DFT-r2SCAN run on MnPu2N2Te2 (space group C2/m) finished: partial DOS of Mn 3d states at EF per eV and Mn atom = 0.053, partial DOS of Pu 6d states at EF per eV and Pu atom = 0.057, partial DOS of Pu 5f states at EF per eV and Pu atom = 1.01, partial DOS of N 2p states at EF per eV and N atom = 0.021, partial DOS of Te 5s states at EF per eV and Te atom = 0.002, partial DOS of Te 5p states at EF per eV and Te atom = 0.070
DFT-PBEsol run on KNaLiP (space group #160) (remark: without LO-TO splitting) finished: highest-frequency Γ mode without LO–TO splitting = 339 cm-1